Computed values

HgGeTe [P3m1] by r2SCAN+rVV10 -> elastic tensor component C11 51.3 GPa, elastic tensor component C12 3.6 GPa, elastic tensor component C13 19.1 GPa, elastic tensor component C33 30.3 GPa, elastic tensor component C44 15.1 GPa, elastic tensor component C14 -12.1 GPa
MgCuP [Pnma], S on P's site, in the growth that favours it most by r2SCAN with HSE06 band edges (remark: further charges may be stable) -> ΔE_f(q = +1) with the Fermi energy at the VBM 1.23 eV, ΔE_f(q = 0) with the Fermi energy at the VBM 1.72 eV
Pt2IrTe6 [P-31m] by r2SCAN+rVV10 -> V_zz(Te) -13.8 ×10²¹ V/m², Te quadrupolar asymmetry parameter η_Q 0.10
BaCa3O4 [Cmmm] by HSE06 -> theoretical bandgap 4.30 eV